Computed values

tetragonal calcium iron manganese phosphide CaFeMnP2 [I-4m2, #119]
functional: MACE-MPA-0 (machine-learned potential)
remark: doubtful: it relaxed to a cell whose proportions differ from the given one's by over 8%
volume of the unit cell: 148.2 Å³
number of atoms in the cell: 10